Calculated properties

crystal	symmetry	system	measured	method	remark	result
GeIBr2	C2/m	under 2 GPa pressure	-	HSE06+D3	-	lowest zone-center optical phonon frequency (negative if imaginary) 20.93 cm⁻¹
RuPtO4	Cmmm	at 2 GPa	-	SevenNet-0 (machine-learned potential)	-	lowest zone-center optical phonon frequency (negative if imaginary) 101.4 cm⁻¹
BeMg2Zn2Te5	R3m	-2.4% [1-100] uniaxial strain	-	DFT-r2SCAN	-	lowest zone-center optical phonon frequency (negative if imaginary) 27.14 cm⁻¹; mean high-frequency relative permittivity 6.414; direction-averaged n(0) 2.533
Ga3Al3TeSe2S3	P31m	+2% biaxial strain in the (0001) plane, other dimensions held	-	rVV10	-	lowest zone-center optical phonon frequency (negative if imaginary) 67.81 cm⁻¹
K2TaNbO6	Cm	+2% uniaxial strain along [001], other dimensions held	KTa0.5Nb0.5O3 (alloy): refractive index 2.275 (film, at 488 nm)	DFT-r2SCAN	-	lowest zone-center optical phonon frequency (negative if imaginary) 67.86 cm⁻¹; mean high-frequency relative permittivity 4.751; direction-averaged n(0) 2.180
ZnSiBi2	I-42d	-	-	DFT-r2SCAN	-	lowest zone-center optical phonon frequency (negative if imaginary) 35.64 cm⁻¹
Ag3SbO4	R3c	-	-	MACE-MPA-0 (machine-learned potential)	doubtful	lowest zone-center optical phonon frequency (negative if imaginary) 17.25 cm⁻¹
In2SeS	R3m	keeping the Y2SeS lattice	-	MACE-MPA-0 (machine-learned potential)	-	lowest zone-center optical phonon frequency (negative if imaginary) 72.22 cm⁻¹